Calculations on CoNi2AgF8 in Cmmm with r2SCAN+U yield a shear modulus of 28.0 GPa, a Young modulus of 77.6 GPa, a transverse contraction ratio of 0.38, a volumetric mass density of 5.00 g/cc, an inverse volume compressibility of 112 GPa and a universal anisotropy factor A_U of 4.1.